Simulation summary

## Co2ZrSi2 (103) in I4/mmm, tetragonal, Co termination above Si
r2SCAN results
surface energy: 2.18 J/m²

## BiSb3Te6 (0001) in R3m, rhombohedral
r2SCAN+rVV10 results
surface energy: 0.16 J/m²